* chalcopyrite silver aluminum sulfide: r2SCAN+rVV10 surface energy of the lowest termination of (001) 0.901 J/m²